Calculated properties

[r2SCAN + spin-orbit coupling] HfZr2Pt4Sb4 in I-42m, electrons (remark: The undoped crystal's own electrons and holes change the coefficient by 10 μV/K or more up to 10¹⁸ per cm³ at 900 K, and the second set's often at heavier doping and lower temperature too. Those values hang on the gap, and on giving electrons and holes the same relaxation time. HSE06 gives these bands a gap of 1.15 eV): Seebeck coefficient at 900 K and a carrier concentration of 1e+18 cm⁻³ = -522 μV/K, Seebeck coefficient at 900 K and a carrier concentration of 1e+19 cm⁻³ = -413 μV/K, Seebeck coefficient at 900 K and a carrier concentration of 1e+20 cm⁻³ = -244 μV/K, Seebeck coefficient at 900 K and a carrier concentration of 1e+21 cm⁻³ = -132 μV/K
[r2SCAN + spin-orbit coupling] β-Zn2V2O7 in C2/m, electrons: Seebeck coefficient at 900 K and a carrier concentration of 1e+18 cm⁻³ = -831 μV/K, Seebeck coefficient at 900 K and a carrier concentration of 1e+19 cm⁻³ = -633 μV/K, Seebeck coefficient at 900 K and a carrier concentration of 1e+20 cm⁻³ = -435 μV/K, Seebeck coefficient at 900 K and a carrier concentration of 1e+21 cm⁻³ = -240 μV/K
[HSE06 + spin-orbit coupling] B3 K1 O6 Zn1 in P1̄, hole transport: Seebeck coefficient at 900 K and a carrier concentration of 1e+18 cm⁻³ = 808 μV/K, Seebeck coefficient at 900 K and a carrier concentration of 1e+19 cm⁻³ = 610 μV/K, Seebeck coefficient at 900 K and a carrier concentration of 1e+20 cm⁻³ = 411 μV/K, Seebeck coefficient at 900 K and a carrier concentration of 1e+21 cm⁻³ = 214 μV/K
[r2SCAN + spin-orbit coupling] KPO2F2 in Pnma, electrons: Seebeck coefficient at 900 K and a carrier concentration of 1e+18 cm⁻³ = -564 μV/K, Seebeck coefficient at 900 K and a carrier concentration of 1e+19 cm⁻³ = -367 μV/K, Seebeck coefficient at 900 K and a carrier concentration of 1e+20 cm⁻³ = -180 μV/K
[r2SCAN + spin-orbit coupling] Al1 Ca2 In1 S5 in Cmc2₁, n-type carriers: Seebeck coefficient at 900 K and a carrier concentration of 1e+18 cm⁻³ = -693 μV/K, Seebeck coefficient at 900 K and a carrier concentration of 1e+19 cm⁻³ = -494 μV/K, Seebeck coefficient at 900 K and a carrier concentration of 1e+20 cm⁻³ = -298 μV/K, Seebeck coefficient at 900 K and a carrier concentration of 1e+21 cm⁻³ = -118 μV/K
[r2SCAN + spin-orbit coupling] scheelite-type NaTcO₄ in I4₁/a, hole transport: Seebeck coefficient at 900 K and a carrier concentration of 1e+18 cm⁻³ = 888 μV/K, Seebeck coefficient at 900 K and a carrier concentration of 1e+19 cm⁻³ = 690 μV/K, Seebeck coefficient at 900 K and a carrier concentration of 1e+20 cm⁻³ = 492 μV/K, Seebeck coefficient at 900 K and a carrier concentration of 1e+21 cm⁻³ = 295 μV/K
[r2SCAN + spin-orbit coupling] Ag1 Ge1 In1 S4 in I4̄, hole transport: Seebeck coefficient at 900 K and a carrier concentration of 1e+18 cm⁻³ = 825 μV/K, Seebeck coefficient at 900 K and a carrier concentration of 1e+19 cm⁻³ = 627 μV/K, Seebeck coefficient at 900 K and a carrier concentration of 1e+20 cm⁻³ = 428 μV/K, Seebeck coefficient at 900 K and a carrier concentration of 1e+21 cm⁻³ = 230 μV/K
[HSE06 + spin-orbit coupling] La2 Li1 O6 V1 in P1̄, n-type carriers (remark: The electrons are so heavy that they may hop rather than move in bands, which the calculation assumes): Seebeck coefficient at 900 K and a carrier concentration of 1e+18 cm⁻³ = -840 μV/K, Seebeck coefficient at 900 K and a carrier concentration of 1e+19 cm⁻³ = -641 μV/K, Seebeck coefficient at 900 K and a carrier concentration of 1e+20 cm⁻³ = -443 μV/K, Seebeck coefficient at 900 K and a carrier concentration of 1e+21 cm⁻³ = -242 μV/K